At the r²SCAN+D3(BJ) level, As4Se2S3 [C2/c] (-2.4% uniaxial strain along [100]) (remark: doubtful) shows a k at 589 nm of 0.909.
At the DFT-PBEsol level, TiAuGeSi [P4/nmm] (remark: doubtful: two programs disagree under PBEsol) shows a k at 589 nm of 4.053.